1. Cs2CuMnF6 (I4/mmm): r²SCAN+U mass density 5.04 g/cm^3, formation energy with respect to competing phases 1 meV per atom
2. K2NaNiF6 (I4/mmm): r²SCAN+U mass density 3.35 g/cm^3, formation energy with respect to competing phases -25 meV per atom
3. Be2(SO4)F2 (C2): PBE mass density 2.48 g/cm^3, formation energy with respect to competing phases 13 meV per atom, cohesive energy 5.10 eV atom⁻¹
4. RbCo2H6 (Fd-3m): r2SCAN mass density 4.56 g/cm^3, cohesive energy 2.76 eV atom⁻¹, DOS(E_F) 0.12 per eV per atom